DFT results

* hafnium silicide Hf2Si (#140): HSE06, intrinsic part, bands filled at 300 K spin Hall conductivity (HSE06) -228 ħ/e S/cm, unconventional spin Hall conductivity (HSE06, spin polarisation along the spin flow) 108 ħ/e S/cm